First-principles data

| Crystal | Symmetry | Method | Bare Drude plasma energy [eV] | Minimum unscreened plasma energy over polarizations [eV] | Lowest plasmon frequency [eV] | −ε′/ε″ (633 nm) | Solar absorptance of an opaque sample [%] | Visible light transmittance of a 10 nm film [%] |
|---|---|---|---|---|---|---|---|---|
| La2Au4Ga3Si | P-4m2 | r²SCAN | 4.67 | 3.35 | 12.97 | 0.07 | 40 | 26 |